First-principles data

r²SCAN predicts that Y₂ScNi (#62) has a magnetic moment of 0.00 μB/formula unit.
GGA-PBE predicts that Ba2SbVO6 (Pm) (remark: another spin order may be lower) has a magnetic moment of 0.73 μB/formula unit.
r2SCANh predicts that CsAg₂PaTe₂S₂ (#12) has a magnetic moment of 0.00 μB/formula unit.
r2SCAN+rVV10 predicts that BiHg₂TaO₃F₃ (#7) has a magnetic moment of 0.00 μB/formula unit.